First-principles data

| Formula | Functional | Remark | Result |
|---|---|---|---|
| bcc Na(110) on cubic CoGa(110), fit 2 | r2SCAN+rVV10 | - | separation work 1.46 J/m^2; shortest interatomic distance across the interface 2.84 Å; interfacial contact potential -2.01 eV |
| hexagonal BeO(11-20) on orthorhombic Si2N2O(010) | r2SCAN+rVV10 | - | separation work 2.67 J/m^2; shortest interatomic distance across the interface 1.65 Å; interface dipole potential -1.14 eV |
| cubic ZrRu(110) on cubic SrPd2(110) | r2SCAN+rVV10 | - | separation work 2.92 J/m^2; shortest interatomic distance across the interface 2.56 Å; interfacial contact potential 0.505 eV |
| I-43d Sc4C3(110) on R3m BaTiO3(11-20) | r2SCAN+rVV10 | - | separation work 2.05 J/m^2; shortest interatomic distance across the interface 1.99 Å; interface dipole potential -1.14 eV |
| γ′-Cu3Al(100) on orthorhombic CaTi2O4(001) | r2SCAN+rVV10 | - | separation work 1.80 J/m^2; shortest interatomic distance across the interface 2.84 Å; interfacial contact potential 2.26 eV |
| Pnma SrSnO3(010) on Cmce LaOS(201) | r2SCAN+rVV10 | - | separation work 1.74 J/m^2; shortest interatomic distance across the interface 1.97 Å; interface dipole potential -0.74 eV |
| hexagonal Ru(10-10) on CaCu5-type ThIr5(10-10) | r2SCAN+rVV10 | - | separation work 5.45 J/m^2; shortest interatomic distance across the interface 2.66 Å; interfacial contact potential -0.73 eV |
| hexagonal TaSi2(10-10) on monoclinic V2O5(001) | r2SCAN+rVV10 | this method failed a lab check: work of separation | separation work 2.53 J/m^2 |